- UP2S6 (space group P4_2/m, tetragonal): r2SCAN+rVV10 electron eff. mass (ab plane) 3.7 m0, electron effective mass along the c axis 5.3 m0
- C26H20B2F8N8Pd (space group P-1, triclinic): r2SCAN+rVV10 m_e* at 9° from [10−1] 4.8 m0, electron effective mass at 15° from the normal to the ac plane 25 m0
- TaPCl10 (space group P-1, triclinic): r2SCAN+rVV10 conduction-band effective mass at 14° to the b direction 1.1 m0, effective electron mass at 25° to the a* axis 2.2 m0, electron effective mass at 19° from the normal to the ab plane 5.5 m0
- In3SbTe6 (space group P21/m): r2SCAN+rVV10 electron effective mass m_e* at 10° from a 0.18 m0, electron effective mass along the b axis 0.22 m0, electron effective mass at 10° from the normal to the ab plane 0.42 m0
- C11H15N3O5 (space group P-1, triclinic): r2SCAN+rVV10 electron mass parallel to the a-axis 1.6 m0, electron effective mass at 12° from the normal to the ac plane 38 m0
- ordered Sr1.5Ca0.5ReN3 (space group P-3m1, trigonal): DFT (r2SCAN) electron eff. mass (ab plane) 1.5 m0, electron effective mass along the c axis 1.6 m0
- K2CaThS4 (space group P2/m, monoclinic): r2SCAN+rVV10 electron effective mass along the b axis 0.61 m0, effective electron mass m*_e (∥ [101]) 0.64 m0, m_e* at 4° from [10−1] 3.2 m0
- triclinic CaSi2O5: DFT (r2SCAN) effective electron mass at 34° to the a* axis 0.43 m0, conduction-band effective mass at 27° to the b direction 0.50 m0, electron effective mass at 27° from the normal to the ab plane 0.51 m0
- FrUSbO6 (space group Imma): DFT (r2SCAN) electron effective mass along the b axis 12 m0
- Li2Fe4O3F8 (space group P-1): r2SCAN+U conduction-band effective mass at 2° from the c axis 31 m0
- LiMn3CrO8 (space group R3m, rhombohedral): r2SCAN+U electron eff. mass (ab plane) 1.3 m0, electron effective mass along the c axis 1.1 m0
- CsRb2Mg2Cl7 (space group I4/mmm): r2SCAN+rVV10 electron eff. mass (ab plane) 0.40 m0, electron effective mass along the c axis 0.58 m0
- ordered KI0.2Br0.8 (space group I4/mmm, tetragonal): r2SCAN+rVV10 electron eff. mass (ab plane) 0.39 m0, electron effective mass along the c axis 0.40 m0
- C16H20N2O2 (space group P1, triclinic): r2SCAN+rVV10 m_e* at 2° from [110] 4.1 m0, m_e* at 8° from [101] 29 m0
- C14H13ClO4 (space group P-1, triclinic): r2SCAN+rVV10 conduction-band effective mass at 14° to the b direction 11 m0, m_e* at 8° from [10−1] 43 m0
- InSb(P2O7)2 (space group Pna21): DFT (r2SCAN) electron effective mass along the b axis 1.0 m0, electron effective mass along the c axis 1.1 m0, electron mass parallel to the a-axis 1.1 m0